DFT results

a hydrogen-like model (on r2SCAN's band mass) predicts that N at the Se position in Be3SeS2 (Pmc21) (remark: a hydrogen-like estimate) has an acceptor energy level E_A measured from the top of the valence band of 0.15 eV and an ionization energy of the deepest defect level, measured from the nearer band edge of 0.15 eV.
r2SCAN+rVV10, against HSE06's band edges gives Fe at the In position in CuAu-ordered InGaSb2 (P-4m2) an acceptor energy level E_A measured from the top of the valence band of 0.22 eV and an ionization energy of the deepest defect level, measured from the nearer band edge of 0.18 eV.